Simulation summary

Task: estimate the r²SCAN result for Hg2Zn3CdS5Se (#8) (+2.4% equibiaxial strain in (001)).
Answer: V/N 23.6 Å³ per atom

Q: What does r²SCAN give for Ir2B (#194)?
A: The V/N is 11.8 Å³ per atom.

Task: estimate the r²SCAN result for Ga6Ni6Hf (#71).
Answer: V/N 13.0 Å³ per atom

Task: estimate the r²SCAN result for CdGe6Si2S (#160).
Answer: V/N 22.7 Å³ per atom